Calculated properties

HSE06 + spin-orbit coupling run on Ga2GeS [I-42d, #122] finished: intrinsic Seebeck coefficient along the a axis at 900 K = -645 μV/K, thermopower S (undoped, c direction, 900 K) = -648 μV/K
r²SCAN + spin-orbit coupling run on alpha-magnesium bismuthide [P-3m1, #164] (remark: The undoped crystal's own electrons and holes change the coefficient by 10 μV/K or more up to 10²⁰ per cm³ at 300 K, up to 10²⁰ at 600 K and up to 10²⁰ at 900 K, and the second set's often at heavier doping and lower temperature too. Those values, of which some even have their sign reversed, hang on the overlap, and on giving electrons and holes the same relaxation time. r2SCAN can close a real gap. HSE06 gives these bands no gap) finished: thermopower S (undoped, T = 300 K) = -49 μV/K, thermopower S (undoped, T = 600 K) = -76 μV/K, thermopower S (undoped, T = 900 K) = -91 μV/K
HSE06 + spin-orbit coupling run on Rb2Te5 [C2/m, #12] finished: S (undoped, highest-σ direction, 600 K) = -687 μV/K, S (undoped, highest-σ direction, 900 K) = -493 μV/K, intrinsic Seebeck coefficient along the second most conductive axis at 600 K = 688 μV/K, intrinsic Seebeck coefficient along the second most conductive axis at 900 K = 513 μV/K, intrinsic Seebeck coefficient along the least conductive principal axis at 600 K = 397 μV/K, intrinsic Seebeck coefficient along the least conductive principal axis at 900 K = 304 μV/K
HSE06 + spin-orbit coupling run on ordered Bi2Te2.5Se0.5 [C2/m, #12] finished: S (undoped, highest-σ direction, 300 K) = -20 μV/K, S (undoped, highest-σ direction, 600 K) = -32 μV/K, S (undoped, highest-σ direction, 900 K) = -44 μV/K, intrinsic Seebeck coefficient along the second most conductive axis at room temperature = -28 μV/K, intrinsic Seebeck coefficient along the second most conductive axis at 600 K = -39 μV/K, intrinsic Seebeck coefficient along the second most conductive axis at 900 K = -56 μV/K
HSE06 + spin-orbit coupling run on La3BiTe3 [R-3, #148] finished: intrinsic Seebeck coefficient along the a axis at room temperature = 129 μV/K, intrinsic Seebeck coefficient along the a axis at 600 K = 77 μV/K, intrinsic Seebeck coefficient along the a axis at 900 K = 35 μV/K, thermopower S (undoped, c direction, 300 K) = -900 μV/K, thermopower S (undoped, c direction, 600 K) = -530 μV/K, thermopower S (undoped, c direction, 900 K) = -396 μV/K
r²SCAN + spin-orbit coupling run on kesterite Ag2ZnGeSe4 (remark: The undoped crystal's own electrons and holes change the coefficient by 10 μV/K or more up to 10¹⁹ per cm³ at 900 K, and the second set's often at heavier doping and lower temperature too. Those values, of which some even have their sign reversed, hang on the gap, and on giving electrons and holes the same relaxation time. r2SCAN usually makes a gap too narrow. HSE06 gives these bands a gap of 1.23 eV) finished: intrinsic Seebeck coefficient along the a axis at 600 K = -400 μV/K, intrinsic Seebeck coefficient along the a axis at 900 K = -272 μV/K, thermopower S (undoped, c direction, 600 K) = -395 μV/K, thermopower S (undoped, c direction, 900 K) = -282 μV/K
r²SCAN + spin-orbit coupling run on CuPt-ordered In2AsP [R3m] (remark: The undoped crystal's own electrons and holes change the coefficient by 10 μV/K or more up to 10¹⁸ per cm³ at 600 K and up to 10¹⁹ at 900 K, and the second set's often at heavier doping and lower temperature too. Those values, of which some even have their sign reversed, hang on the gap, and on giving electrons and holes the same relaxation time. r2SCAN usually makes a gap too narrow. HSE06 gives these bands a gap of 0.74 eV) finished: thermopower S (undoped, T = 300 K) = -610 μV/K, thermopower S (undoped, T = 600 K) = -304 μV/K, thermopower S (undoped, T = 900 K) = -195 μV/K
r²SCAN + spin-orbit coupling run on tungsten aluminum boride MAB phase (remark: The undoped crystal's own electrons and holes change the coefficient by 10 μV/K or more up to 10²¹ per cm³ at 300 K, up to 10²¹ at 600 K and up to 10²¹ at 900 K, and the second set's often at heavier doping and lower temperature too. Those values, of which some even have their sign reversed, hang on the overlap, and on giving electrons and holes the same relaxation time. r2SCAN can close a real gap. HSE06 gives these bands no gap) finished: thermopower S (undoped, T = 300 K) = -15 μV/K, thermopower S (undoped, T = 600 K) = -22 μV/K, thermopower S (undoped, T = 900 K) = -20 μV/K
HSE06 + spin-orbit coupling run on monoclinic BaBiO3 [C2/m] finished: S (undoped, highest-σ direction, 600 K) = -187 μV/K, S (undoped, highest-σ direction, 900 K) = -130 μV/K, intrinsic Seebeck coefficient along the second most conductive axis at 600 K = -10 μV/K, intrinsic Seebeck coefficient along the second most conductive axis at 900 K = -30 μV/K, intrinsic Seebeck coefficient along the least conductive principal axis at 600 K = -327 μV/K, intrinsic Seebeck coefficient along the least conductive principal axis at 900 K = -202 μV/K
HSE06 + spin-orbit coupling run on HgSnS [P21/m] finished: intrinsic Seebeck coefficient along the least conductive principal axis at room temperature = -32 μV/K, intrinsic Seebeck coefficient along the least conductive principal axis at 600 K = -57 μV/K, intrinsic Seebeck coefficient along the least conductive principal axis at 900 K = -74 μV/K
r²SCAN + spin-orbit coupling run on Sr2AlSiP [P2_1/m, #11] (remark: The undoped crystal's own electrons and holes change the coefficient by 10 μV/K or more up to 10¹⁸ per cm³ at 600 K and up to 10¹⁹ at 900 K, and the second set's often at heavier doping and lower temperature too. Those values hang on the gap, and on giving electrons and holes the same relaxation time. r2SCAN usually makes a gap too narrow. HSE06 gives these bands a gap of 0.73 eV) finished: S (undoped, highest-σ direction, 300 K) = 364 μV/K, S (undoped, highest-σ direction, 600 K) = 198 μV/K, S (undoped, highest-σ direction, 900 K) = 128 μV/K, intrinsic Seebeck coefficient along the second most conductive axis at room temperature = -481 μV/K, intrinsic Seebeck coefficient along the second most conductive axis at 600 K = -274 μV/K, intrinsic Seebeck coefficient along the second most conductive axis at 900 K = -193 μV/K
r²SCAN + spin-orbit coupling run on ZnIn4P4S [R3m, #160] (remark: The undoped crystal's own electrons and holes change the coefficient by 10 μV/K or more up to 10¹⁸ per cm³ at 900 K, and the second set's often at heavier doping and lower temperature too. Those values hang on the gap, and on giving electrons and holes the same relaxation time. r2SCAN usually makes a gap too narrow. HSE06 gives these bands a gap of 1.36 eV) finished: intrinsic Seebeck coefficient along the a axis at 600 K = -499 μV/K, intrinsic Seebeck coefficient along the a axis at 900 K = -316 μV/K, thermopower S (undoped, c direction, 600 K) = -891 μV/K, thermopower S (undoped, c direction, 900 K) = -617 μV/K
r²SCAN + spin-orbit coupling run on inverse perovskite Sr3PbO (remark: The undoped crystal's own electrons and holes change the coefficient by 10 μV/K or more up to 10¹⁹ per cm³ at 300 K, up to 10¹⁹ at 600 K and up to 10²⁰ at 900 K, and the second set's often at heavier doping and lower temperature too. Those values hang on the gap, and on giving electrons and holes the same relaxation time. r2SCAN usually makes a gap too narrow. HSE06 gives these bands a gap of 0.02 eV) finished: thermopower S (undoped, T = 300 K) = 22 μV/K, thermopower S (undoped, T = 600 K) = 30 μV/K, thermopower S (undoped, T = 900 K) = 32 μV/K
r²SCAN + spin-orbit coupling run on HoTe3 (holmium tritelluride) [Cmcm, #63] (remark: The undoped crystal's own electrons and holes change the coefficient by 10 μV/K or more up to 10²¹ per cm³ at 300 K, up to 10²¹ at 600 K and up to 10²¹ at 900 K, and the second set's often at heavier doping and lower temperature too. Those values, of which some even have their sign reversed, hang on the overlap, and on giving electrons and holes the same relaxation time. r2SCAN can close a real gap) finished: thermopower S (undoped, T = 300 K) = -4 μV/K, thermopower S (undoped, T = 600 K) = -6 μV/K, thermopower S (undoped, T = 900 K) = -9 μV/K
HSE06 + spin-orbit coupling run on Y2Ag2TeSe3 [Cm, #8] finished: S (undoped, highest-σ direction, 900 K) = -264 μV/K, intrinsic Seebeck coefficient along the second most conductive axis at 900 K = -20 μV/K, intrinsic Seebeck coefficient along the least conductive principal axis at 900 K = 515 μV/K
HSE06 + spin-orbit coupling run on MgAs4 [P4_12_12, #92] finished: intrinsic Seebeck coefficient along the a axis at 900 K = -157 μV/K
HSE06 + spin-orbit coupling run on AgAuS [P2_1/m, #11] finished: thermopower S (undoped, T = 600 K) = -242 μV/K, thermopower S (undoped, T = 900 K) = -173 μV/K
r²SCAN + spin-orbit coupling run on ordered Hg0.5Zn0.5Se [I-42d, #122] (remark: The undoped crystal's own electrons and holes change the coefficient by 10 μV/K or more up to 10¹⁸ per cm³ at 600 K and up to 10¹⁹ at 900 K, and the second set's often at heavier doping and lower temperature too. Those values, of which some even have their sign reversed, hang on the gap, and on giving electrons and holes the same relaxation time. r2SCAN usually makes a gap too narrow. HSE06 gives these bands a gap of 0.92 eV) finished: intrinsic Seebeck coefficient along the a axis at room temperature = -563 μV/K, intrinsic Seebeck coefficient along the a axis at 600 K = -273 μV/K, intrinsic Seebeck coefficient along the a axis at 900 K = -181 μV/K, thermopower S (undoped, c direction, 300 K) = -548 μV/K, thermopower S (undoped, c direction, 600 K) = -266 μV/K, thermopower S (undoped, c direction, 900 K) = -173 μV/K
HSE06 + spin-orbit coupling run on BaPdTe [I4_1md, #109] finished: thermopower S (undoped, c direction, 600 K) = 844 μV/K, thermopower S (undoped, c direction, 900 K) = 523 μV/K
r²SCAN + spin-orbit coupling run on GaAl2As3 [Cc] finished: thermopower S (undoped, T = 900 K) = -204 μV/K
r²SCAN + spin-orbit coupling run on marcasite-type FeP2 [Pnnm] (remark: The undoped crystal's own electrons and holes change the coefficient by 10 μV/K or more up to 10¹⁹ per cm³ at 600 K and up to 10²⁰ at 900 K, and the second set's often at heavier doping and lower temperature too. Those values, of which some even have their sign reversed, hang on the gap, and on giving electrons and holes the same relaxation time. r2SCAN usually makes a gap too narrow. HSE06 gives these bands a gap of 1.54 eV) finished: thermopower S (undoped, T = 600 K) = -224 μV/K, thermopower S (undoped, T = 900 K) = -180 μV/K
HSE06 + spin-orbit coupling run on ordered Sn0.25Ge0.5Si0.25 [I-42d, #122] finished: intrinsic Seebeck coefficient along the a axis at 600 K = -325 μV/K, intrinsic Seebeck coefficient along the a axis at 900 K = -223 μV/K, thermopower S (undoped, c direction, 600 K) = -31 μV/K, thermopower S (undoped, c direction, 900 K) = -48 μV/K
r²SCAN + spin-orbit coupling run on SnP2S6 [R3, #146] finished: thermopower S (undoped, T = 900 K) = -106 μV/K
HSE06 + spin-orbit coupling run on Ag2GeTe2S [Cmc2_1, #36] finished: thermopower S (undoped, T = 600 K) = -367 μV/K, thermopower S (undoped, T = 900 K) = -187 μV/K
r²SCAN + spin-orbit coupling run on PdSiSe3 [C2/m, #12] (remark: The undoped crystal's own electrons and holes change the coefficient by 10 μV/K or more up to 10¹⁸ per cm³ at 900 K, and the second set's often at heavier doping and lower temperature too. Those values hang on the gap, and on giving electrons and holes the same relaxation time. r2SCAN usually makes a gap too narrow) finished: S (undoped, highest-σ direction, 600 K) = -836 μV/K, S (undoped, highest-σ direction, 900 K) = -578 μV/K, intrinsic Seebeck coefficient along the second most conductive axis at 600 K = -662 μV/K, intrinsic Seebeck coefficient along the second most conductive axis at 900 K = -477 μV/K
r²SCAN + spin-orbit coupling run on NbRhGe [F-43m, #216] (remark: The undoped crystal's own electrons and holes change the coefficient by 10 μV/K or more up to 10¹⁹ per cm³ at 900 K, and the second set's often at heavier doping and lower temperature too. Those values hang on the gap, and on giving electrons and holes the same relaxation time. HSE06 gives these bands a gap of 1.33 eV) finished: thermopower S (undoped, T = 600 K) = -263 μV/K, thermopower S (undoped, T = 900 K) = -197 μV/K
HSE06 + spin-orbit coupling run on HgGa4As4S [R3m, #160] finished: thermopower S (undoped, T = 600 K) = -629 μV/K, thermopower S (undoped, T = 900 K) = -437 μV/K
HSE06 + spin-orbit coupling run on LiLaGe2 [Pnma, #62] finished: intrinsic Seebeck coefficient along the a axis at room temperature = -10 μV/K, intrinsic Seebeck coefficient along the a axis at 600 K = -11 μV/K, intrinsic Seebeck coefficient along the a axis at 900 K = -19 μV/K, Seebeck coefficient along b at zero doping and T = 300 K = 11 μV/K, Seebeck coefficient along b at zero doping and T = 600 K = 11 μV/K, Seebeck coefficient along b at zero doping and T = 900 K = 5 μV/K
HSE06 + spin-orbit coupling run on orthorhombic dicalcium silicide finished: thermopower S (undoped, T = 600 K) = -183 μV/K, thermopower S (undoped, T = 900 K) = -165 μV/K
r²SCAN + spin-orbit coupling run on CoGa3 [P4_2/mnm, #136] (remark: The undoped crystal's own electrons and holes change the coefficient by 10 μV/K or more up to 10²¹ per cm³ at 300 K, up to 10²¹ at 600 K and up to 10²¹ at 900 K, and the second set's often at heavier doping and lower temperature too. Those values, of which some even have their sign reversed, hang on the overlap, and on giving electrons and holes the same relaxation time) finished: intrinsic Seebeck coefficient along the a axis at room temperature = -13 μV/K, intrinsic Seebeck coefficient along the a axis at 600 K = -28 μV/K, intrinsic Seebeck coefficient along the a axis at 900 K = -42 μV/K, thermopower S (undoped, c direction, 300 K) = 8 μV/K, thermopower S (undoped, c direction, 600 K) = 6 μV/K, thermopower S (undoped, c direction, 900 K) = -11 μV/K
HSE06 + spin-orbit coupling run on Sr2CuZn2P3 [P6_3/mmc, #194] finished: thermopower S (undoped, T = 600 K) = 103 μV/K
r²SCAN + spin-orbit coupling run on K2Pb2O3 [I2_13, #199] finished: thermopower S (undoped, T = 900 K) = 173 μV/K